Cd$_4$HgS$_2$Te$_2$Se (Cm, monoclinic); PET-OMAD-S (machine-learned potential); unit cell volume (20 atoms) 580.1 Å³
La-Ag-Zn compound LaAg$_7$Zn$_5$ (Imm2, orthorhombic); r2SCAN; unit-cell volume 454.0 Å³; number of atoms in the cell 26
ZrGeO4 (Cmmm); rigid-ion Morse (force field); unit cell volume (Z = 2) 132.7 Å³
lithium sodium tantalum oxide (LiNaTa$_2$O$_6$) (Amm2, orthorhombic); r2SCAN; cell volume 246.6 Å³; number of formula units Z 2
RbCsAg$_2$Au$_2$P$_2$ (C2, monoclinic); PET-OMat-S (machine-learned potential); volume of the conventional unit cell 537.7 Å³; number of formula units Z 2
V$_3$Si$_4$Ge$_2$ (C2, monoclinic); PET-OMAD-S (machine-learned potential); volume of the conventional unit cell (Z = 2) 234.2 Å³
Mg-Ag-Cd-Sn compound MgAg$_4$Cd$_2$Sn (R$\bar{3}$m, rhombohedral); PBE; cell volume V (hexagonal axes, Z = 3) 479.8 Å³; volume per atom 19.99 Å³
Li2SnBr6 (P42/mnm); r2SCAN; unit cell volume (18 atoms) 493.4 Å³; volume per atom 27.41 Å³